First-principles data

r2SCAN meta-GGA run on ScB2C2 [Pbam, #55] finished: volume at 300 K = 9.34 Å³/atom, density at 300 K = 3.22 g/cm³, static bulk modulus = 174 GPa, bulk modulus at 0 K = 169 GPa [experiment: density 3.35 g/cm³ (from unit cell)]